With SevenNet-l3i5 (machine-learned potential), we obtain for orthorhombic MnWFeB2 (Cmmm) a volume of the unit cell of 194.0 Å³, a number of atoms in the cell of 20 and a volume per atom of 9.700 Å³.

With r²SCAN+SOC, we obtain for tetragonal Nb3Ti4Mo (P4/mmm) a volume of the unit cell of 136.0 Å³ and a number of atoms in the cell of 8.

With LDA, we obtain for orthorhombic Ca3Mg4Si4 (Immm) a volume of the unit cell (22 atoms) of 455.6 Å³ and a volume per atom of 20.71 Å³.

With WC, we obtain for tetragonal Tl2PtBr4Cl2 (I4/mmm) a volume of the unit cell of 482.5 Å³ and a number of atoms in the cell of 18.

With r²SCAN+U, we obtain for YMnO2(BO3) (Pnna) a volume of the unit cell of 345.0 Å³ and a number of formula units Z of 4.

Calculations on zinc-blende CdTe (F-43m) with GGA-PBE yield a volume of the unit cell of 290.0 Å³ and a number of atoms in the cell of 8.

Calculations on rhombohedral GeGa2Te4 (R-3m) with r²SCAN yield a volume of the unit cell (hexagonal axes) of 595.4 Å³, a number of formula units Z of 3 and a volume per atom of 28.35 Å³.

With r²SCAN, we obtain for Sc2Rh3Sn2 (Cm) a volume of the unit cell of 254.7 Å³ and a number of atoms in the cell of 14.

With HSE06, we obtain for BeSi2CN2 (I-4m2) a volume of the unit cell (Z = 2) of 106.8 Å³ and a volume per atom of 8.900 Å³.

Calculations on rhombohedral K2Bi2Ta2WO12 (R-3) with r²SCAN yield a volume of the unit cell (hexagonal axes, Z = 3) of 726.8 Å³.

With r²SCAN, we obtain for orthorhombic PdCo2B (Cmcm) (remark: doubtful) a volume of the unit cell (Z = 4) of 167.3 Å³ and a volume per atom of 10.46 Å³.

Calculations on monoclinic TiVGeSi3 (C2) with PET-MAD-S 1.6 (machine-learned potential) yield a volume of the unit cell of 163.2 Å³ and a number of atoms in the cell of 12.

With GGA-PBEsol, we obtain for triclinic Ba4Ge2SeS7 (P1) a volume of the unit cell of 378.8 Å³ and a number of formula units Z of 1.

With GGA-PBEsol, we obtain for hexagonal Zr5AlSn3 (P63/mcm) a volume of the unit cell (Z = 2) of 374.7 Å³.

With PET-OMat-S (machine-learned potential), we obtain for rhombohedral CdAl4P4Te (R3m) a volume of the unit cell (hexagonal axes) of 694.7 Å³ and a number of formula units Z of 3.

With r²SCAN+rVV10, we obtain for tetragonal Tl9YSe6 (I4/m) a volume of the unit cell of 916.8 Å³ and a number of atoms in the cell of 32.

Calculations on tetragonal ScCo4Sn2Ge4 (I-42m) with r²SCAN yield a volume of the unit cell of 349.4 Å³ and a number of formula units Z of 2.

With PET-OMat-S (machine-learned potential), we obtain for Ce2TeS (P4/mmm) a volume of the unit cell of 113.6 Å³ and a number of atoms in the cell of 4.

With r²SCAN-L, we obtain for tetragonal ZrPt8 (I4/mmm) a volume of the unit cell of 289.8 Å³ and a number of atoms in the cell of 18.

Calculations on cubic Pb4Te3S (Pm-3m) with LDA yield a volume of the unit cell of 242.6 Å³ and a number of formula units Z of 1.

With r²SCAN, we obtain for tetragonal AgIn3As2Te2 (P-4m2) a volume of the unit cell (Z = 1) of 249.5 Å³ and a volume per atom of 31.18 Å³.

Calculations on delta-titanium mononitride with SCAN yield a volume of the unit cell (8 atoms) of 75.88 Å³ and a volume per atom of 9.486 Å³.

With HISS, we obtain for hexagonal ScHfO2 (P63/mmc) a volume of the unit cell (Z = 2) of 90.07 Å³.

Calculations on HfZrTi2O8 (P-4m2) with LDA+U yield a volume of the unit cell of 121.4 Å³ and a number of formula units Z of 1.

Calculations on orthorhombic La2(CN2)NCl (Cmmm) with r²SCAN yield a volume of the unit cell (28 atoms) of 511.0 Å³ and a volume per atom of 18.25 Å³.

Calculations on tetragonal LiRhSb (P4/nmm) with r²SCAN+rVV10 yield a volume of the unit cell (Z = 2) of 108.0 Å³.

With PET-OMat-S (machine-learned potential), we obtain for orthorhombic Ba2SnPbRh2Ge4 (Amm2) a volume of the unit cell (20 atoms) of 481.3 Å³.

Calculations on rhombohedral K3P11 (R32) with r²SCAN+rVV10 yield a volume of the unit cell (hexagonal axes) of 1240 Å³ and a number of atoms in the cell of 42.

Calculations on D022-type trinickel aluminide with r²SCAN yield a volume of the unit cell (Z = 2) of 87.97 Å³ and a volume per atom of 11.00 Å³.

Calculations on monoclinic Cu3AuSb8 (C2/m) with r²SCAN+SOC yield a volume of the unit cell of 574.4 Å³ and a number of formula units Z of 2.

Calculations on C15 CaAl2 with GGA-PBEsol yield a volume of the unit cell (24 atoms) of 502.3 Å³.

Calculations on tetragonal selenium(IV) oxide (SeO2) (P42/mbc) with SevenNet-0+D3(BJ) (machine-learned potential) yield a volume of the unit cell of 352.6 Å³ and a number of atoms in the cell of 24.